Computed values

cubic Sc₃Al₅O₁₂ (No. 230) | r2SCAN | bulk modulus: 194 GPa
orthorhombic Ti₃IrN (No. 63) | r2SCAN | bulk modulus: 217 GPa
hexagonal HgHf₂Zr₂N₃ (No. 194) | r2SCAN | bulk modulus: 193 GPa
monoclinic Sc₃Ni₄Zn₂ (No. 12) | r2SCAN | bulk modulus: 112 GPa
tetragonal Mg₆CuAg (No. 139) | r2SCAN | bulk modulus: 49 GPa
orthorhombic Y₄CdS₂ (No. 63) | PBEsol | bulk modulus: 77 GPa
orthorhombic Rb₂Ce₂S₅ (No. 64) | r2SCAN+rVV10 | bulk modulus: 46 GPa
tetragonal Cr₃MnSn₂ (No. 99) | PBEsol | bulk modulus: 195 GPa
monoclinic Ba₂Li₃Al (No. 8) | PBEsol | bulk modulus: 15 GPa
GaVO4 (I-4) | r2SCAN | bulk modulus: 9 GPa
cubic HfCoCuSn (No. 216) | r2SCAN | bulk modulus: 151 GPa
rubinite (Ca₃Ti₂Si₃O₁₂) | r2SCAN | bulk modulus: 150 GPa